Compound  Space group  Functional  Result
CaCuPtY  Amm2  r²SCAN  DOS at the Fermi level (SOC included) 0.66 per eV per atom; atomisation energy per atom including spin-orbit effects 4.49 eV per atom
Au4Hf  Pnma  r²SCAN  Hf 5d electron count per atom (filled states) 3.2; Hf 5d-band center vs. EF (occupied states) -3.35 eV; Au 5d electron count per atom (filled states) 9.6; Au 5d-band center vs. EF (occupied states) -5.02 eV
Ba2CaCdSr  P4/mmm  HSE  N(E) within ~0.2 eV of EF 1.352 states/eV per atom
AlFe5V4  P4/mmm  r²SCAN  magnetic moment 0.00 μB/atom
wurtzite BP  -  r2SCAN shifted to the HSE06 gap  theoretical excess of the optical onset over the energy gap 2.13 eV; direct absorption edge (α = 10 μm⁻¹) 4.59 eV; optical absorption coefficient for vertical transitions at a wavelength of 589 nm 0.00 per μm; η_max of an ideal 0.5 μm thick solar cell (direct transitions only) 0.2 %
F8GeSr2  C2/m  r²SCAN  mean Bader charge on strontium atoms 1.74 e; mean Bader charge on germanium atoms 2.82 e; mean Bader charge on fluorine atoms -0.79 e
I3IrTe6  R-3c  r2SCAN+rVV10  shear modulus 9.6 GPa; Young modulus 24.9 GPa; lateral contraction ratio ν 0.29; density 6.45 g/cc; bulk modulus 18.8 GPa; elastic anisotropy index Aᵁ 4.0
AsBa3N  P6_3/mmc  HSE06 with spin–orbit coupling  undoped electrical conductivity over relaxation time at 900 K 0.00076 ×10¹⁸ per Ω m s